Compound, Space group, Functional, Result
olivine-type Ca2GeS4, -, hybrid DFT (HSE06), conventional cell volume (28 atoms) 717.4 Å³
Ta3C2, #164, DFT (r2SCAN), volume of the unit cell 64.05 Å³; number of atoms in the cell 5
SrLu2H8, #123, DFT (r2SCAN), conventional cell volume 150.3 Å³; number of formula units Z 1; volume per atom 13.67 Å³
Fe3CoRh12, #123, DFT (r2SCAN), unit cell volume 214.7 Å³; number of atoms in the cell 16
KZrAsO5, #15, SevenNet-0 (machine-learned potential), volume of the conventional unit cell 490.9 Å³; number of formula units Z 4
Sr2IrPt3In4, #115, hybrid DFT (HSE06), unit-cell volume 230.3 Å³; number of formula units Z 1
fluorite CeO2, -, DFT (PBEsol), unit-cell volume (12 atoms) 157.9 Å³; volume per atom 13.16 Å³
Ta4Si, #12, DFT (r2SCAN), unit cell volume (Z = 4) 343.4 Å³; volume per atom 17.17 Å³